Formula, Space group, Functional, Remark, Result
GeSi11, C2, r2SCAN, -, volume of the conventional unit cell 487.4 Å³; number of formula units Z 2
alpha-La2S3, -, LDA, -, unit-cell volume (20 atoms) 471.3 Å³
Na3Ag2AuC6, C2/m, r2SCAN, -, unit cell volume (Z = 2) 437.6 Å³
Mo4Co3, P6/mmm, LDA, -, volume of the conventional unit cell 88.89 Å³; number of formula units Z 1
LaYMgO4, P21/c, r2SCAN, -, conventional cell volume 393.4 Å³; number of atoms in the cell 28
Rh2CuAl3, P3m1, r2SCAN+D3(BJ)-ATM+SOC, -, volume of the unit cell (6 atoms) 83.26 Å³; volume per atom 13.88 Å³
Be3ZnO4, Amm2, PBE, -, unit cell volume 137.8 Å³; number of formula units Z 2
ordered GaTe0.25Se0.25S0.5, P3m1, PBE+D3(BJ), -, cell volume V 193.2 Å³; number of atoms in the cell 8
HfZrN2, P-6m2, PBE, -, volume of the unit cell 47.72 Å³; number of formula units Z 1; volume per atom 11.93 Å³
MnWO4, P2/c, r2SCAN+U, -, cell volume V 139.2 Å³; number of atoms in the cell 12
Zr2CAs, P63/mmc, r2SCAN, -, volume of the unit cell 132.1 Å³; number of atoms in the cell 8; volume per atom 16.51 Å³
Ce3N4, R-3m, r2SCAN, -, "cell volume (hexagonal axes, 21 atoms) 322.3 Å³; volume per atom 15.35 Å³"
TiMn6P4, P-6m2, PBE, -, volume of the conventional unit cell 131.2 Å³; number of formula units Z 1
In3PAs2, P3m1, SevenNet-l3i5 (machine-learned potential), -, volume of the conventional unit cell (6 atoms) 171.5 Å³
ZrTaNb6, Amm2, r2SCAN+SOC, -, volume of the conventional unit cell (16 atoms) 297.3 Å³; volume per atom 18.58 Å³
Ca2Co3Zn, R-3m, HSE06, doubtful, "volume of the unit cell (hexagonal axes, Z = 3) 335.2 Å³"
Ba4N2ClF, R-3m, r2SCAN+rVV10, -, unit cell volume (hexagonal axes) 595.4 Å³; number of formula units Z 3; volume per atom 24.81 Å³
Co4Al3Ge, P4/mmm, PBEsol, -, volume of the unit cell 91.08 Å³; number of formula units Z 1
Si2CGe, P3m1, PET-OMAD-S (machine-learned potential), -, cell volume V 119.2 Å³; number of formula units Z 2
IrRhZnGa, F-43m, HSE06, -, unit cell volume 215.6 Å³; number of formula units Z 4
Mg4ZnS5, R3m, vdW-DF2, -, cell volume V (hexagonal axes) 716.4 Å³; number of formula units Z 3
In4NP3, P3m1, r2SCAN+SOC, -, conventional cell volume 184.5 Å³; number of atoms in the cell 8
B6N3As2P, P31m, PET-MAD-S 1.6 (machine-learned potential), -, volume of the conventional unit cell 113.3 Å³; number of formula units Z 1; volume per atom 9.440 Å³
TlCdI2Cl, Amm2, r2SCAN, -, unit cell volume 363.5 Å³; number of formula units Z 2